DFT results

IGZO (P2/m, #10), (Zn_{Ga}–Va_{O}) defect complex, an ordered alloy / PBE0 / transition level above valence band (+1/-1): 3.32 eV
BeCN2 (I-42d, #122), Sc_{Be} defect / r2SCAN with HSE06 band edges / transition level above valence band (+1/-1): 3.62 eV / transition level below conduction band (+1/-1): 2.18 eV / transition level above valence band (-1/-2): 5.25 eV / transition level below conduction band (-1/-2): 0.55 eV / transition level above valence band (-2/-3): 5.54 eV / transition level below conduction band (-2/-3): 0.27 eV
MgHgSe2 (P-4m2, #115), Se_{Hg} defect / r2SCAN+rVV10 with HSE06 band edges / transition level above valence band (+2/+1): 0.35 eV / transition level below conduction band (+2/+1): 1.16 eV / transition level above valence band (+1/0): 0.54 eV / transition level below conduction band (+1/0): 0.98 eV / transition level above valence band (0/-2): 1.39 eV / transition level below conduction band (0/-2): 0.12 eV
Hg2CdZnS4 (I-42m, #121), F_{S} defect / r2SCAN with HSE06 band edges (remark: further charges may be stable) / transition level above valence band (+1/-1): 1.31 eV / transition level below conduction band (+1/-1): 0.05 eV
Al2GeSe (I-42d, #122), Se_{Al} defect / DD-RSH-CAM / transition level above valence band (+1/0): 0.36 eV / transition level below conduction band (+1/0): 1.53 eV / transition level above valence band (0/-1): 0.86 eV / transition level below conduction band (0/-1): 1.03 eV
amorphous Ta2O5, Sb on Ta's site, mean over sites / DFT-HSE06 (remark: this method failed its lab check; a learned potential made the glass) / transition level above valence band (0/-2): 3.18 eV / transition level below conduction band (0/-2): 1.71 eV
CaB2C2 (I4/mcm, #140), Si_{B} defect / r2SCAN with HSE06 band edges / transition level above valence band (+1/0): 0.97 eV / transition level below conduction band (+1/0): 0.03 eV
gamma-bismuth triborate, Pb_{Bi} defect / DD-RSH-CAM / transition level above valence band (+1/0): 0.95 eV / transition level below conduction band (+1/0): 5.11 eV / transition level above valence band (0/-1): 1.66 eV / transition level below conduction band (0/-1): 4.40 eV
Cu2InAlTe4 (I-4, #82), Mg_{In} defect / DFT-HSE06 / transition level above valence band (0/-1): 0.05 eV / transition level below conduction band (0/-1): 1.50 eV
alpha-quartz silica, (Ga_{Si}–Na_{i}) defect complex / DFT-r2SCAN (remark: the host may rearrange around Ga_Si–Na_i(-2); Ga_Si–Na_i(-2) may not be converged; some electrons of Ga_Si–Na_i(-2) may be the host's own) / transition level above valence band (0/-2): 6.25 eV
ZnBeTe2 (Pmn21), interstitial H / r2SCAN+rVV10 with HSE06 band edges / transition level above valence band (+1/-1): 0.43 eV / transition level below conduction band (+1/-1): 2.14 eV
HfP2S6 (Fdd2), P vacancy / DFT-HSE06 / transition level above valence band (+1/0): 1.33 eV / transition level below conduction band (+1/0): 1.92 eV / transition level above valence band (0/-1): 1.74 eV / transition level below conduction band (0/-1): 1.51 eV
β-gallium oxide (C2/m, #12), (In_{Ga}–Va_{O}) defect complex / DFT-HSE06 / transition level above valence band (+2/0): 2.59 eV / transition level below conduction band (+2/0): 1.59 eV
Pb2(BO3)Br (P321), B vacancy / r2SCAN with HSE06 band edges (remark: further charges may be stable) / transition level above valence band (+2/+1): 0.57 eV / transition level below conduction band (+2/+1): 3.72 eV / transition level above valence band (+1/-1): 1.19 eV / transition level below conduction band (+1/-1): 3.09 eV / transition level above valence band (-2/-3): 2.23 eV / transition level below conduction band (-2/-3): 2.05 eV
Cd8Te7Se (F-43m, #216), H_{i} defect / DD-RSH-CAM / transition level above valence band (+1/-1): 1.46 eV / transition level below conduction band (+1/-1): 0.33 eV
melt-quenched amorphous LaAlO3, Sb_{Al} defect, mean over sites / DFT-HSE06 (remark: this method failed its lab check; a learned potential made the glass) / transition level above valence band (+2/+1): 2.83 eV / transition level below conduction band (+2/+1): 2.44 eV / transition level above valence band (+1/0): 1.96 eV / transition level below conduction band (+1/0): 3.30 eV / transition level above valence band (0/-1): 4.27 eV / transition level below conduction band (0/-1): 1.00 eV
beta-Si3N4 (P63/m), C on N's site next to Hf on Si's site / DFT-HSE06 / transition level above valence band (+1/0): 1.26 eV / transition level below conduction band (+1/0): 4.52 eV / transition level above valence band (0/-1): 1.80 eV / transition level below conduction band (0/-1): 3.98 eV
Sr2SnS4 (Ama2), Sn vacancy / r2SCAN+rVV10 with HSE06 band edges (remark: further charges may be stable) / transition level above valence band (-2/-3): 2.55 eV / transition level below conduction band (-2/-3): 1.06 eV / transition level above valence band (-3/-4): 2.71 eV / transition level below conduction band (-3/-4): 0.90 eV
wurtzite aluminum nitride, (Zn_{Al}–Va_{N}) defect complex / DFT-HSE06 (remark: at or just beyond a band edge in HSE06) / transition level above valence band (-2/-3): 5.92 eV / transition level below conduction band (-2/-3): -0.32 eV
Cu2CdSiTeSe3 (Cm, #8), Al_{Si} defect / r2SCAN with HSE06 band edges / transition level above valence band (0/-1): 0.11 eV / transition level below conduction band (0/-1): 1.27 eV
α′-gallium(III) sulfide (Cc, #9), Mg_{Ga} defect, site 4a at 0 0.07 0 / DFT-HSE06 (remark: further charges may be stable) / transition level above valence band (0/-1): 0.61 eV / transition level below conduction band (0/-1): 2.34 eV
1T-tin diselenide, Sb_{Sn} defect / DFT-HSE06 / transition level above valence band (+1/0): 0.82 eV / transition level below conduction band (+1/0): 0.48 eV / transition level above valence band (0/-1): 1.09 eV / transition level below conduction band (0/-1): 0.21 eV
V2O5 (Cmcm), F on O's site, site 8f at 0 0.04 0.12 / DD-RSH-CAM / transition level above valence band (+1/0): 2.25 eV / transition level below conduction band (+1/0): 3.12 eV
Y5ScN6 (C2/m, #12), Zr_{Y} defect, site 4g at 0 0.34 0 / DFT-HSE06 / transition level above valence band (+1/0): 1.07 eV / transition level below conduction band (+1/0): 0.00 eV
HfZr3O8 (P1, #1), O_{i} defect / r2SCAN with HSE06 band edges / transition level above valence band (+2/+1): 0.79 eV / transition level below conduction band (+2/+1): 4.75 eV / transition level above valence band (+1/0): 0.82 eV / transition level below conduction band (+1/0): 4.71 eV / transition level above valence band (0/-2): 2.18 eV / transition level below conduction band (0/-2): 3.36 eV
Ba2HfO4 (I4/mmm), Nb on Hf's site / DD-RSH-CAM / transition level above valence band (+1/0): 4.36 eV / transition level below conduction band (+1/0): 1.73 eV / transition level above valence band (0/-1): 5.29 eV / transition level below conduction band (0/-1): 0.80 eV / transition level above valence band (-1/-2): 5.86 eV / transition level below conduction band (-1/-2): 0.23 eV
Cu2CdSnTeSe3 (Cm), F on Te's site / r2SCAN+rVV10 with HSE06 band edges (remark: further charges may be stable) / transition level above valence band (+1/-1): 0.48 eV / transition level below conduction band (+1/-1): 0.11 eV
Mg2CdSe3 (Cc, #9), Mg_{Cd} defect / DD-RSH-CAM (remark: further charges may be stable) / transition level above valence band (+2/0): 0.21 eV / transition level below conduction band (+2/0): 3.46 eV
BN (F-43m), vacancy of N next to interstitial H / DFT-HSE06 (remark: v_N–H_i(-1) can rearrange into a lower defect; v_N–H_i can rearrange into a lower defect) / transition level above valence band (0/-1): 5.15 eV / transition level below conduction band (0/-1): 0.65 eV
Cu6TaNbSe8 (F-43m, #216), Cu_{Nb} defect / r2SCAN with HSE06 band edges / transition level above valence band (-1/-2): 1.99 eV / transition level below conduction band (-1/-2): 0.31 eV
beryllium carbide (Fm-3m, #225), Be_{i} defect / r2SCAN with HSE06 band edges (remark: further charges may be stable) / transition level above valence band (+2/+1): 1.84 eV / transition level below conduction band (+2/+1): 0.08 eV / transition level above valence band (+1/0): 1.89 eV / transition level below conduction band (+1/0): 0.02 eV
Ba2ZnMoO6 (Fm-3m), Eu on Ba's site / r2SCAN with HSE06 band edges (remark: further charges may be stable) / transition level above valence band (+1/0): 2.13 eV / transition level below conduction band (+1/0): 1.50 eV